r2SCAN predicts that FeCoN2 (space group R3m) has an imaginary dielectric function ε_2 (interband only) at 0.5 eV of 48, an imaginary dielectric function ε_2 (interband only) at 0.75 eV of 31, an imaginary dielectric function ε_2 (interband only) at 1 eV of 38, an imaginary dielectric function ε_2 (interband only) at 1.25 eV of 26, an imaginary dielectric function ε_2 (interband only) at 1.5 eV of 25 and an imaginary dielectric function ε_2 (interband only) at 2 eV of 21. r2SCAN predicts that AlAu4Ag (space group Cmmm) has an imaginary dielectric function ε_2 (interband only) at 3 eV of 6.7 and an imaginary dielectric function ε_2 (interband only) at 5 eV of 4.3. r2SCAN gives NiCo7Si16 (space group Fm-3m) an imaginary dielectric function ε_2 (interband only) at 0.5 eV of 38, an imaginary dielectric function ε_2 (interband only) at 0.75 eV of 22, an imaginary dielectric function ε_2 (interband only) at 1 eV of 7.1, an imaginary dielectric function ε_2 (interband only) at 1.25 eV of 3.7, an imaginary dielectric function ε_2 (interband only) at 1.5 eV of 2.7 and an imaginary dielectric function ε_2 (interband only) at 2 eV of 4.0. r²SCAN+rVV10 predicts that BaAg2SbAs (space group P4/nmm) has an imaginary dielectric function ε_2 (interband only) at 3 eV of 12 and an imaginary dielectric function ε_2 (interband only) at 5 eV of 6.7. r2SCAN predicts that Al2Pd5Si (space group Pbam) has an imaginary dielectric function ε_2 (interband only) at 3 eV of 8.6 and an imaginary dielectric function ε_2 (interband only) at 5 eV of 6.4. r2SCAN gives Hf3ZrRh2 (space group P4mm) an imaginary dielectric function ε_2 (interband only) at 0.5 eV of 71, an imaginary dielectric function ε_2 (interband only) at 0.75 eV of 44, an imaginary dielectric function ε_2 (interband only) at 1 eV of 27, an imaginary dielectric function ε_2 (interband only) at 1.25 eV of 21, an imaginary dielectric function ε_2 (interband only) at 1.5 eV of 23 and an imaginary dielectric function ε_2 (interband only) at 2 eV of 25. r²SCAN+rVV10 gives OsTlOBr4 (space group C2/m) an imaginary dielectric function ε_2 (interband only) at 3 eV of 1.1 and an imaginary dielectric function ε_2 (interband only) at 5 eV of 5.9. r2SCAN gives Sn2Nb5Ta (space group P-4m2) an imaginary dielectric function ε_2 (interband only) at 3 eV of 20 and an imaginary dielectric function ε_2 (interband only) at 5 eV of 9.6. r2SCAN gives RhNiFeTa (space group Pmmm) an imaginary dielectric function ε_2 (interband only) at 0.5 eV of 32, an imaginary dielectric function ε_2 (interband only) at 0.75 eV of 29, an imaginary dielectric function ε_2 (interband only) at 1 eV of 24, an imaginary dielectric function ε_2 (interband only) at 1.25 eV of 26, an imaginary dielectric function ε_2 (interband only) at 1.5 eV of 32 and an imaginary dielectric function ε_2 (interband only) at 2 eV of 40. r2SCAN predicts that In4AgMg5 (space group P4/mmm) has an imaginary dielectric function ε_2 (interband only) at 3 eV of 6.0 and an imaginary dielectric function ε_2 (interband only) at 5 eV of 1.2. r2SCAN gives Mg5Pt6Ge (space group Cmmm) an imaginary dielectric function ε_2 (interband only) at 0.5 eV of 40, an imaginary dielectric function ε_2 (interband only) at 0.75 eV of 36, an imaginary dielectric function ε_2 (interband only) at 1 eV of 30, an imaginary dielectric function ε_2 (interband only) at 1.25 eV of 24, an imaginary dielectric function ε_2 (interband only) at 1.5 eV of 19 and an imaginary dielectric function ε_2 (interband only) at 2 eV of 15. r2SCAN gives RhDyGe (space group Pnma) an imaginary dielectric function ε_2 (interband only) at 3 eV of 12 and an imaginary dielectric function ε_2 (interband only) at 5 eV of 8.3.